First-principles data

Within PBEsol, magnesium replacing thallium in Fr2TlRhF6 (#225) (1 out of 4) is found to have a net spin moment of the cell of 1 μB and a largest spin moment on one atom of 0.233 μB.
Within PBEsol, tantalum replacing barium in cubic perovskite BaFeO3 (1 out of 8) (remark: doubtful) is found to have a net spin moment of the cell of 27.28 μB.
Within TASK, tellurium replacing antimony (site 2 of 2) in Rb3KAg2Sb2 (#6) (1 out of 8) (remark: doubtful) is found to have a net spin moment of the cell of 1 μB.
Within SCAN+rVV10, a neutral gallium vacancy (site 2 of 3) in Ga3AlP3As (#25) (32-site supercell) (remark: doubtful: the moment doesn't fit the electron count, so bands are partly filled on this k-mesh) is found to have a net spin moment of the cell of 1.667 μB and a largest spin moment on one atom of 0.274 μB.
Germanium replacing gallium (site 2 of 4) in ordered GaP0.125As0.875 (#146) (1 out of 16) was studied in r2SCAN (remark: doubtful), where its net spin moment of the cell equals 0.924 μB.
Within LDA, Cu substituting for Zn (site 3 of 3) in Zn3Mo2O9 (P21/m) (1 in 6) is found to have a net spin moment of the cell of 1 μB and a largest spin moment on one atom of 0.617 μB.
Iridium replacing silicon in chalcopyrite magnesium silicon phosphide (#122) (1 out of 10) was studied in PBEsol (remark: doubtful), where its net spin moment of the cell equals 0.435 μB and its largest spin moment on one atom equals 0.116 μB.
Phosphorus replacing oxygen in BaB2GeO6 (#148) (1 out of 24) was studied in PBEsol, where its net spin moment of the cell equals 1 μB and its largest spin moment on one atom equals 0.293 μB.
Niobium replacing tungsten in lead cobalt tungstate (#12) (1 out of 4) was studied in r²SCAN+rVV10 (remark: not the ground state), where its net spin moment of the cell equals 13 μB and its largest spin moment on one atom equals 2.779 μB.
Within WC, platinum replacing gallium (3-fold site) in iron trigallide (#136) (with 8.33% platinum) (remark: doubtful: the moment doesn't fit the electron count, so bands are partly filled on this k-mesh) is found to have a net spin moment of the cell of 3.5 μB and a largest spin moment on one atom of 1.054 μB.
Magnesium replacing germanium in zinc metagermanate (#62) (1 out of 8) was studied in r2SCAN, where its net spin moment of the cell equals 2 μB and its largest spin moment on one atom equals 0.170 μB.
Within PBEsol, a neutral scandium-on-molybdenum antisite in MgSc2MoO6 (#146) (40-site supercell) is found to have a net spin moment of the cell of 5 μB and a largest spin moment on one atom of 0.904 μB.
A neutral phosphorus-on-chromium antisite in CrPO5 (#9) (28-site supercell) was studied in r2SCAN, where its net spin moment of the cell equals 3 μB and its largest spin moment on one atom equals 0.926 μB.
A neutral nickel vacancy in NiHgF6 (#148) (32-site supercell) was studied in PBEsol, where its net spin moment of the cell equals 2.011 μB and its largest spin moment on one atom equals 0.152 μB.
Within PBEsol, tin replacing indium in Ag2BiInS4 (#31) (1 out of 4) (remark: doubtful: the moment doesn't fit the electron count, so bands are partly filled on this k-mesh) is found to have a net spin moment of the cell of 0.714 μB and a largest spin moment on one atom of 0.090 μB.
Re substituting for Ta in Ba4Ta2O9 (P63/m) (1 in 4) was studied in r²SCAN+D3(BJ), where its net spin moment of the cell equals 2 μB and its largest spin moment on one atom equals 0.960 μB.
Within r2SCAN, Al substituting for Sn in UAu2Sn (R-3m) (1 in 8) is found to have a net spin moment of the cell of 0.021 μB.
Within SCAN+rVV10, a neutral hydrogen vacancy in Ca2AsH (#63) (32-site supercell) is found to have a net spin moment of the cell of 1 μB and a largest spin moment on one atom of 0.052 μB.
Within r2SCAN, a neutral fluorine vacancy in RbLiSiF6 (#149) (27-site supercell) is found to have a net spin moment of the cell of 1 μB and a largest spin moment on one atom of 0.130 μB.
Ru substituting for Ga in zinc-blende GaP (F-43m) (1 in 27) was studied in r2SCAN (remark: doubtful: the moment doesn't fit the electron count, so bands are partly filled on this k-mesh), where its net spin moment of the cell equals 0.750 μB and its largest spin moment on one atom equals 0.363 μB.
Within r²SCAN+D3(BJ), germanium replacing antimony in CsRbCd2Sb2 (#164) (1 out of 8) (remark: doubtful: the moment doesn't fit the electron count, so bands are partly filled on this k-mesh) is found to have a net spin moment of the cell of 0.556 μB and a largest spin moment on one atom of 0.186 μB.
Within PBEsol, tantalum replacing aluminum in aluminum antimonide (1 out of 27) is found to have a net spin moment of the cell of 2 μB and a largest spin moment on one atom of 1.111 μB.
Cs substituting for Ba in Ba2CaF6 (Immm) (1 in 8) was studied in r2SCAN, where its net spin moment of the cell equals 1 μB and its largest spin moment on one atom equals 0.152 μB.
Within DD-r²SCANH, zinc replacing aluminum in Fr2TlAlF6 (#225) (1 out of 4) (remark: doubtful) is found to have a net spin moment of the cell of 1 μB.
Within PBEsol, gold replacing titanium in geikielite (magnesium titanate) (1 out of 14) is found to have a net spin moment of the cell of 1 μB and a largest spin moment on one atom of 0.386 μB.
Magnesium replacing hafnium in monoclinic hafnium oxide (#14) (with 12.5% magnesium) was studied in rev-vdW-DF2, where its net spin moment of the cell equals 2 μB and its largest spin moment on one atom equals 0.437 μB.
A neutral selenium-on-silver antisite (site 2 of 2) in Rb2Ag2ZrSe2Te2 (#5) (36-site supercell) was studied in PBEsol (remark: doubtful: the moment doesn't fit the electron count, so bands are partly filled on this k-mesh), where its net spin moment of the cell equals 0.502 μB and its largest spin moment on one atom equals 0.083 μB.
Within PBEsol, chlorine replacing arsenic in chalcopyrite magnesium germanium arsenide (1 out of 16) (remark: doubtful: the moment doesn't fit the electron count, so bands are partly filled on this k-mesh) is found to have a net spin moment of the cell of 1.698 μB and a largest spin moment on one atom of 0.185 μB.
Rh substituting for Zr (8-fold site) in Zr3GeO8 (I-42m) (1 in 6) was studied in PBEsol+SOC, where its net spin moment of the cell equals 0.961 μB, its largest spin moment on one atom equals 0.535 μB and its largest orbital moment on one atom, in size equals 0.117 μB.
Within rVV10, Lu substituting for Sn (site 1 of 2) in SnS2 (R-3m) (1 in 12) (remark: doubtful: the moment doesn't fit the electron count, so bands are partly filled on this k-mesh) is found to have a net spin moment of the cell of 0.504 μB and a largest spin moment on one atom of 0.052 μB.
Within LDA, bromine replacing tellurium in ordered MoSe1.5Te0.5 (#187) (1 out of 6) (remark: doubtful) is found to have a net spin moment of the cell of 0.208 μB and a largest spin moment on one atom of 0.038 μB.
Silver replacing magnesium in huanzalaite (magnesium tungstate) (1 out of 4) was studied in PBEsol+SOC (remark: doubtful: the moment doesn't fit the electron count, so bands are partly filled on this k-mesh), where its net spin moment of the cell equals 0.787 μB, its largest spin moment on one atom equals 0.342 μB and its largest orbital moment on one atom, in size equals 0.089 μB.